DFT results

According to r²SCAN with HSE06 band edges, a vacancy on the B sublattice in Ba3(BO3)As (space group P6_3/mmc, #194) (remark: further charges may be stable) has a (-3/-2) charge transition level above the VBM of 1.11 eV and a (-3/-2) charge transition level below the CBM of 1.18 eV.

At the HSE06 level, a vacancy on the Y sublattice in Ba2YAlSe5 (space group P-1, #2) shows a (-1/+1) charge transition level above the VBM of 0.97 eV, a (-1/+1) charge transition level below the CBM of 1.56 eV, a (-3/-1) charge transition level above the VBM of 1.43 eV and a (-3/-1) charge transition level below the CBM of 1.10 eV.

According to r²SCAN+rVV10 with HSE06 band edges, a vacancy on the Ga sublattice in Cu3Ga3Te4Se2 (space group C2, #5) (site 4c at 0.21 0.99 0.47) (remark: further charges may be stable) has a (-3/-2) charge transition level above the VBM of 0.51 eV and a (-3/-2) charge transition level below the CBM of 0.80 eV.

According to HSE06, a Se-for-P substitution in ZnSnP14 (space group Pnma, #62) (site 8d at 0.14 0.05 0.12) (remark: further charges may be stable) has a (-1/+1) charge transition level above the VBM of 1.44 eV and a (-1/+1) charge transition level below the CBM of 0.45 eV.

According to r²SCAN with HSE06 band edges, a Mg-for-La substitution in LaCuTeS (space group P2_1/c, #14) has an acceptor ionization energy (-1/0) of 0.01 eV and a (-1/0) charge transition level below the CBM of 1.05 eV.

At the r²SCAN with HSE06 band edges level, a vacancy on the Hg sublattice in Mg2HgZnS4 (space group I-42m, #121) shows a (+2/+3) charge transition level above the VBM of 0.10 eV, a (+2/+3) charge transition level below the CBM of 2.69 eV, a (-2/-1) charge transition level above the VBM of 1.62 eV and a (-2/-1) charge transition level below the CBM of 1.17 eV.

According to DD-RSH-CAM, a vacancy on the vanadium sublattice in SrSnV2O8 (space group C2/c, #15) has a (-5/-4) charge transition level above the VBM of 5.36 eV and a (-5/-4) charge transition level below the CBM of 1.53 eV.

At the HSE06 level, the Mg-Mg pair (Mg_Ti–Mg_Ti) in anatase titanium dioxide (remark: the host may rearrange around Mg_Ti–Mg_Ti(-1)) shows a (-4/-1) charge transition level above the VBM of 1.61 eV and a (-4/-1) charge transition level below the CBM of 2.04 eV.

At the r²SCAN with HSE06 band edges level, interstitial Si in hexagonal lanthanum oxide (remark: further charges may be stable) shows a (+2/+4) charge transition level above the VBM of 3.07 eV, a (+2/+4) charge transition level below the CBM of 2.22 eV, a (0/+2) charge transition level above the VBM of 4.17 eV and a (0/+2) charge transition level below the CBM of 1.12 eV.

According to r²SCAN+rVV10 with HSE06 band edges, Ba on Rb's site in RbNaS (space group P4/nmm) (remark: further charges may be stable) has a (0/+1) charge transition level above the VBM of 3.39 eV and a donor ionization energy (0/+1) of 0.08 eV.

According to HSE06, the N-Al pair (N_O–Al_Hf) in monoclinic hafnium oxide (remark: Al_Hf–N_O(+4) has rearranged away from the named sites) has a (+3/+4) charge transition level above the VBM of 0.91 eV and a (+3/+4) charge transition level below the CBM of 4.78 eV.

According to r²SCAN with HSE06 band edges, a Nb-for-Zr substitution in Ba7Zr(BO3)6 (space group R-3, #148) (remark: further charges may be stable) has an acceptor ionization energy (-1/0) of 4.06 eV and a (-1/0) charge transition level below the CBM of 1.68 eV.

At the HSE06 level, Zr on La's site in LaTa3O9 (space group C2/m) shows a (0/+1) charge transition level above the VBM of 3.79 eV and a donor ionization energy (0/+1) of 0.00 eV.

According to HSE06, a Tm-for-Cu substitution in CuGaTeS (space group Cc, #9) (remark: further charges may be stable; 4f levels left out) has a (0/+2) charge transition level above the VBM of 0.88 eV and a (0/+2) charge transition level below the CBM of 0.75 eV.

At the DD-RSH-CAM level, a Mg-for-La substitution in RbLaW2O8 (rubidium lanthanum tungstate) (space group C2/m, #12) shows a (+2/+3) charge transition level above the VBM of 0.70 eV and a (+2/+3) charge transition level below the CBM of 6.00 eV.

At the HSE06 level, interstitial Ga in Ba2Ga6O11 (space group Pnnm) shows a (+1/+3) charge transition level above the VBM of 2.80 eV, a (+1/+3) charge transition level below the CBM of 1.74 eV, a (0/+1) charge transition level above the VBM of 4.17 eV and a donor ionization energy (0/+1) of 0.37 eV.